HSEsol run on Nb4ZnAlN2 (P-6m2, #187) finished: unit cell volume (Z = 1) = 110.3 Å³